Calculated properties

| compound | space group | system | theory | remark | ΔE relative to the P3m1 configuration [meV per atom] |
|---|---|---|---|---|---|
| Ag1 Au1 Cu3 In1 | P-3m1 | P-3m1 ordering, 0% unlike pairs | OFR2 | doubtful: it includes the strain energy of another functional's geometry | 24.32 |